First-principles data

| formula | space group | case | method | remark | result |
|---|---|---|---|---|---|
| Au2 Ca7 Rh2 | Imm2 | - | r2SCAN | - | mean atoms-in-molecules (AIM) basin volume for Ca 16.1 Å^3; mean atoms-in-molecules (AIM) basin volume for Rh 45.7 Å^3; mean atoms-in-molecules (AIM) basin volume for Au 44.0 Å^3 |
| cubic tin dioxide | Pa-3 | mobile electrons | PBEsol on HSE06 bands | - | m*_DOS (all valleys, 300 K) 0.19 m₀; 300 K effective density of states of the band 0.21 ×10¹⁹ per cm³; model-predicted Seebeck coefficient α at a doping level of 1e18 cm⁻³ and T = 300 K -250 uV/K; highest model-predicted power factor (PF) at room temperature 3.2 μW/(cm K²); high-frequency dielectric constant 4.70; static dielectric constant ε0 24.8 |
| Cl7 In2 Rb1 Sn2 | Imm2 | - | r2SCAN+rVV10 | - | ΔEf -1.3 eV atom⁻¹ |
| Ag1 Ca1 S1 Te2 Y1 | Cmcm | - | r2SCAN+rVV10 | - | Ag 4d electron count per atom (filled states) 9.8; occupied Ag 4d band center relative to the valence band maximum -4.52 eV; Y 4d electron count per atom (filled states) 1.9; Te 5s electron count per atom (filled states) 1.8; occupied Te 5s band center relative to the valence band maximum -10.84 eV; Te 5p electron count per atom (filled states) 4.9 |
| Au2 Mg3 Y1 | Pmc2_1 | - | r2SCAN | - | ρ × λ (worst axis) 25.1 ×10⁻¹⁶ Ω m² |
| Ba2 In1 Sb1 Se5 | Cmc2_1 | hole carriers | r2SCAN + spin-orbit coupling | The undoped crystal's own electrons and holes change the coefficient by 10 μV/K or more up to 10¹⁸ per cm³ at 900 K, and the second set's often at heavier doping and lower temperature too. Those values hang on the gap, and on giving electrons and holes the same relaxation time. r2SCAN usually makes a gap too narrow. HSE06 gives these bands a gap of 1.45 eV | (S²σ/τ)_max at room temperature 9.5 ×10¹⁰ W/(m K² s); (S²σ/τ)_max at T = 600 K 19 ×10¹⁰ W/(m K² s); (S²σ/τ)_max at T = 900 K 24 ×10¹⁰ W/(m K² s) |
| Ga2 S1 Se1 Te1 | Cc | - | WC | - | calculated VBM–CBM gap 1.8 eV |
| FeInSn | Fddd | - | r2SCAN | - | theoretical density 8.20 g/cm³; formation energy with respect to competing phases 108 meV/atom; cohesive energy 3.33 eV atom⁻¹; DOS at the Fermi level 0.33 per eV per atom |
| AgNiO(AsO4) | P-1 | - | HSE06 | - | maximum magnitude of the atomic-sphere moment μ(Ni) 1.20 μB; maximum magnitude of the atomic-sphere moment μ(Ag) 0.47 μB; maximum magnitude of the atomic-sphere moment μ(O) 0.15 μB |
| Nb1 P1 Se1 | Immm | - | r2SCAN | - | shear modulus μ 80.1 GPa; Young's modulus of elasticity 200 GPa; Poisson's ratio σ 0.25; theoretical density 6.38 g/cm³; bulk modulus −V(∂P/∂V) 132 GPa; AU 0.18 |
| La1 Mg3 Pd1 | P2_1/m | - | r2SCAN | - | ρ × λ (worst axis) 29.1 ×10⁻¹⁶ Ω m² |
| Ge1 Mg1 V1 | P4/nmm | - | r2SCAN | - | V quadrupolar coupling constant CQ (absolute value) 3.07 MHz; V NQR frequency ν_NQR (highest line) 0.654 MHz; Vzz(Ge) -1.76 ×10²¹ V/m²; asymmetry parameter η of the Ge EFG tensor 0.58; Ge quadrupolar coupling constant CQ (absolute value) 8.36 MHz; Ge NQR frequency ν_NQR (highest line) 1.35 MHz |